Computed values

Q: What does DFT-PBE give for NaSiH3 (sodium silanide) (#62)?
A: The unit cell volume is 254.0 Å³ and the number of atoms in the cell is 20.